Calculated properties

| Compound | Symmetry | Theory | Remark | Bulk over shear modulus | Longitudinal sound speed [km/s] | Transverse sound speed [km/s] | Mean sound speed [km/s] | Debye temperature [K] | Minimum lattice thermal conductivity [W/(m K)] |
|---|---|---|---|---|---|---|---|---|---|
| CaFeLaO6Ti | Pc, monoclinic | r2SCAN+U | - | 1.96 | 7.59 | 4.18 | 4.66 | 610 | 1.7 |
| LaFeCN | P4/nmm | DFT (r2SCAN) | metallic, and in good metals electrons carry most of the heat | 2.02 | 6.13 | 3.35 | 3.73 | 477 | 1.3 |
| Co2Ga3RuZr3 | P-62m, hexagonal | DFT (r2SCAN) | metallic, and in good metals electrons carry most of the heat | 2.21 | 5.46 | 2.90 | 3.24 | 384 | 0.99 |
| Co15Ga2Nd2 | R-3m, rhombohedral | DFT (r2SCAN) | metallic, and in good metals electrons carry most of the heat | 2.88 | 5.07 | 2.47 | 2.77 | 349 | 1.0 |
| CaMo2O4 | Fd-3m | r2SCAN+U | - | 5.86 | 5.93 | 2.21 | 2.51 | 313 | 1.0 |
| La3Pd4Zn7 | C2/m, monoclinic | DFT (r2SCAN) | metallic, and in good metals electrons carry most of the heat | 3.95 | 3.84 | 1.67 | 1.89 | 210 | 0.56 |
| Hf2Nb3P2 | C2/m, monoclinic | DFT (r2SCAN) | metallic, and in good metals electrons carry most of the heat | 2.07 | 5.54 | 3.00 | 3.35 | 385 | 0.96 |
| Ga5MgPt | P4/mmm, tetragonal | DFT (r2SCAN) | metallic, and in good metals electrons carry most of the heat | 6.25 | 3.63 | 1.32 | 1.50 | 172 | 0.52 |
| O13Ti8 | R-3, rhombohedral | r2SCAN+U | - | 2.44 | 8.05 | 4.14 | 4.64 | 603 | 1.7 |
| Ti2CrIr | Fm-3m | DFT (r2SCAN) | metallic, and in good metals electrons carry most of the heat | 2.18 | 5.57 | 2.97 | 3.32 | 406 | 1.1 |
| C7H17Br2MnNO4 | P2_1, monoclinic | r2SCAN+rVV10 | - | 2.29 | 3.32 | 1.75 | 1.95 | 273 | 0.83 |
| F4NaV | P2_1/c, monoclinic | r2SCAN+U | - | 2.93 | 4.63 | 2.24 | 2.52 | 321 | 0.93 |
| LiVO2(IO3)2 | P21/c | DFT (r2SCAN) | - | 1.36 | 4.38 | 2.67 | 2.95 | 373 | 0.98 |
| Co2MgMn2O8 | Imm2, orthorhombic | r2SCAN+U | - | 2.17 | 7.35 | 3.93 | 4.39 | 603 | 1.8 |
| FeNi3P4Y2 | P-4m2, tetragonal | DFT (r2SCAN) | metallic, and in good metals electrons carry most of the heat | 2.07 | 6.12 | 3.32 | 3.70 | 454 | 1.2 |
| O3SrZn2 | Immm, orthorhombic | DFT (r2SCAN) | - | 2.21 | 5.99 | 3.18 | 3.55 | 458 | 1.3 |
| Ga2MgTe4 | I-42m, tetragonal | r2SCAN+rVV10 | - | 2.05 | 3.33 | 1.81 | 2.02 | 190 | 0.39 |
| sodium hexafluoroarsenate(V) (NaAsF6) | Fm-3m, cubic | DFT (r2SCAN) | - | 2.43 | 3.82 | 1.97 | 2.20 | 260 | 0.68 |
| CdGe2Nd2 | P4/mbm, tetragonal | DFT (r2SCAN) | metallic, and in good metals electrons carry most of the heat | 1.64 | 4.24 | 2.45 | 2.72 | 280 | 0.61 |
| chromous bromide (CrBr2) | C2/m, monoclinic | r2SCAN+U+rVV10 | - | 1.89 | 2.78 | 1.55 | 1.73 | 172 | 0.37 |
| AlPdPt2 | Fmmm, orthorhombic | DFT (r2SCAN) | metallic, and in good metals electrons carry most of the heat | 3.34 | 4.52 | 2.09 | 2.35 | 286 | 0.81 |
| GaIrMnTa | F-43m, cubic | DFT (r2SCAN) | - | 2.03 | 5.37 | 2.93 | 3.27 | 403 | 1.1 |
| hafnium germanate (HfGeO4) | I4_1/a, tetragonal | DFT (r2SCAN) | - | 2.29 | 6.68 | 3.51 | 3.93 | 537 | 1.6 |
| BaMg3Ga2 | C2/m | DFT (r2SCAN) | metallic, and in good metals electrons carry most of the heat | 1.62 | 4.35 | 2.53 | 2.81 | 284 | 0.60 |
| Ni6PbY12 | Im-3, cubic | DFT (r2SCAN) | metallic, and in good metals electrons carry most of the heat | 2.03 | 4.12 | 2.24 | 2.50 | 257 | 0.57 |
| B6Ir12La | R-3m, rhombohedral | DFT (r2SCAN) | metallic, and in good metals electrons carry most of the heat | 3.63 | 4.84 | 2.17 | 2.45 | 310 | 0.92 |
| AlGa2Mg | Pnma, orthorhombic | DFT (r2SCAN) | metallic, and in good metals electrons carry most of the heat | 2.47 | 4.79 | 2.45 | 2.75 | 312 | 0.78 |
| C20H18N4NiO6 | P-1, triclinic | r2SCAN+rVV10 | - | 2.10 | 4.72 | 2.55 | 2.84 | 409 | 1.3 |
| Sb2TeZn | R3m, rhombohedral | r2SCAN+rVV10 | - | 1.84 | 3.22 | 1.81 | 2.02 | 191 | 0.39 |
| B4HfNb3 | Pmm2, orthorhombic | DFT (r2SCAN) | metallic, and in good metals electrons carry most of the heat | 1.27 | 7.64 | 4.73 | 5.22 | 683 | 1.8 |
| F3InMn | P-1, triclinic | r2SCAN+U+rVV10 | - | 3.26 | 3.33 | 1.55 | 1.75 | 207 | 0.56 |
| GaP2Zr6 | P-62m, hexagonal | DFT (r2SCAN) | metallic, and in good metals electrons carry most of the heat | 1.78 | 6.01 | 3.41 | 3.79 | 420 | 0.99 |